Task: estimate the r²SCAN+rVV10 result for NF3 (space group P63mc).
Answer: volume 14 Å^3/atom